DFT results

RbNa2 in P-3m1 by AM05 (remark: doubtful: it includes the strain energy of another functional's geometry) => ΔH_mix from the Im-3m end members Rb and Na 52.71 meV per atom